With r²SCAN, we obtain for Ti6MoGa in P-6m2 a N(EF) of 0.94 per eV per atom.

With r2SCAN with spin–orbit coupling, we obtain for SrCu₂S₂ (strontium copper sulfide) in I4₁/amd a r2SCAN Eg w/ SOC of 2.08 eV.

With HSE06, we obtain for Cs12HfSiTe2F16 in Cmmm a calculated energy band gap of 3.41 eV.

Calculations on hole transport in AsOF₃ in P1 with r2SCAN with spin–orbit coupling yield a maximum power factor per unit relaxation time (PF/τ) at 300 K of 10 ×10¹⁰ W/(m K² s), a maximum power factor per unit relaxation time (PF/τ) at 600 K of 15 ×10¹⁰ W/(m K² s) and a maximum power factor per unit relaxation time (PF/τ) at 900 K of 15 ×10¹⁰ W/(m K² s).

Calculations on a Ga_La center in SrLaGaO₄ (strontium lanthanum gallium oxide) in I4mm (in the growth environment that most promotes this defect) with r2SCAN with HSE06 band edges yield an E_f(q = +1, EF = E_VBM) of 1.35 eV, an E_f(q = 0, EF = E_VBM) of 2.22 eV and an E_f(q = -2, EF = E_VBM) of 9.55 eV.

With HSE06, we obtain for a (010)-oriented surface of OsBiSe (osmium bismuth selenide) in P2₁/c (thickness t = 12.8 Å) a surface energy σ of 1.04 J/m².

Calculations on Zr₂ON₂ in I4/mmm with r²SCAN yield an in-plane electron effective mass m*ab of 0.27 m0.

Calculations on NpPd₂Si₂ (neptunium palladium silicide) in I4/mmm (under biaxial strain of +2.4% in the (110) plane) with PBEsol (remark: not the ground state) yield a density of states N(E) averaged over approximately EF ± 0.2 eV of 1.714 states/eV per atom, a spin polarization near EF of 66.98 %, an E(ε) − E(0) of 10.70 meV atom⁻¹ and an average in-plane normal stress (+ tensile, − compressive) of 4.906 GPa.

Calculations on HfRuI6 in P-31m with LDA yield a modulus of rigidity (Hill average) of 12.43 GPa, an isotropic Young's modulus in the Voigt–Reuss–Hill (VRH) scheme of 30.86 GPa, an elastic tensor component C11 of 32.60 GPa, an elastic tensor component C12 of 8.42 GPa and an elastic tensor component C13 of 12.23 GPa.

With r²SCAN, we obtain for calcite-type LuBO₃ (at T = 600 K) a phonon frequency at which cumulative κ_lat reaches 50% of the total of 61 cm⁻¹ and a phonon frequency at which cumulative κ_lat reaches 90% of the total of 169 cm⁻¹.

With r²SCAN, we obtain for the Fe-Ni compound Fe₂Ni in Cmcm a local magnetic moment on Ni of 0.90 μ_B.

With r²SCAN, we obtain for LaRhP (lanthanum rhodium phosphide) in I4₁md a wavelength of the dip in reflectivity of 690 nm and a dip reflectivity R_dip of 45 %.

Calculations on BaGdCuSe3 in Cmcm with r2SCAN+rVV10 and PBEsol yield a static dielectric constant ε0 of 15.5.

Calculations on C13H11ClN2OPt in P-1 with HSE06 yield a calculated minimum direct band gap of 1.66 eV, a calculated energy gap including spin-orbit interaction of 1.65 eV and a calculated lowest direct energy gap with spin–orbit effects of 1.65 eV.

Calculations on UNi₂As₂ (uranium nickel arsenide) in P4/nmm with r²SCAN yield a U 6d contribution to N(EF) in states per eV per U atom of 0.25, a U 5f contribution to N(EF) in states per eV per U atom of 1.20, a Ni 3d contribution to N(EF) in states per eV per Ni atom of 0.37, an As 4s contribution to N(EF) in states per eV per As atom of 0.019 and an As 4p contribution to N(EF) in states per eV per As atom of 0.16.

Calculations on Ni migration by the interstitial mechanism in ZnO (wurtzite, charge +2, unpaired electrons: 2) with HSE06 (remark: this method missed its lab check) yield an energy barrier for diffusion within the (0 0 1) plane of 1.22 eV.